First-principles data

Within GGA-PBE, the (011) surface of B19 AuCd (space group Pmma) is found to have a work function of 4.40 eV.

Within GGA-PBEsol, the cubic zirconium carbide(001) surface (14.0 Å thick film) is found to have a work function of 4.12 eV. As measured, ZrC (Fm-3m) has a work function of 3.8 eV.

Within r²SCAN+rVV10, the (10-13) surface of Au3In2 (space group P-3m1) is found to have a work function of 4.60 eV.

Within GGA-PBE, the ThCr2Si2-type KNi2Se2(103) surface (spin polarisation off) is found to have a work function of 3.88 eV.